First-principles data

Task: estimate the r2SCAN meta-GGA result for orthorhombic SrPuO3 (space group Pnma, #62).
Answer: VB effective density of states at 300 K 8.8e+19 cm^-3, ΔE to next VB (same spin) 0.00 eV and energy separation between the spin-up and spin-down valence-band maxima 2.04 eV

Task: estimate the r²SCAN+U result for monoclinic V3O5F3 (space group Cc, #9).
Answer: VB effective density of states at 300 K 5.4e+20 cm^-3, ΔE to next VB (same spin) 0.05 eV and energy separation between the spin-up and spin-down valence-band maxima 1.70 eV

Task: estimate the r²SCAN+U result for triclinic Li3Co9O16 (space group P1, #1).
Answer: VB effective density of states at 300 K 3.1e+20 cm^-3, ΔE to next VB (same spin) 0.03 eV and energy separation between the spin-up and spin-down valence-band maxima 0.07 eV

Q: What does r²SCAN+U give for monoclinic Co3Fe(PO4)4 (space group Pm, #6)?
A: The VB effective density of states at 300 K is 6.5e+20 cm^-3, the ΔE to next VB (same spin) is 0.00 eV and the energy separation between the spin-up and spin-down valence-band maxima is 0.03 eV.

Q: What does r²SCAN+U give for jarosite-type RbFe3(SeO4)2(OH)6?
A: The VB effective density of states at 300 K is 5.3e+19 cm^-3, the ΔE to next VB (same spin) is 0.75 eV and the energy separation between the spin-up and spin-down valence-band maxima is 0.51 eV.

Q: What does r²SCAN+rVV10 give for monoclinic Rb2InNpBr6 (space group P21/c, #14)?
A: The VB effective density of states at 300 K is 1e+20 cm^-3, the ΔE to next VB (same spin) is 0.00 eV and the energy separation between the spin-up and spin-down valence-band maxima is 0.91 eV.

Task: estimate the r²SCAN+rVV10 result for monoclinic Hg3PuTe2F6 (space group C2/m, #12).
Answer: VB effective density of states at 300 K 6.9e+19 cm^-3, ΔE to next VB (same spin) 0.03 eV and energy separation between the spin-up and spin-down valence-band maxima 0.05 eV

Task: estimate the r²SCAN+rVV10 result for USn2S4 (space group Pbam).
Answer: VB effective density of states at 300 K 2.5e+20 cm^-3, ΔE to next VB (same spin) 0.00 eV and energy separation between the spin-up and spin-down valence-band maxima 0.52 eV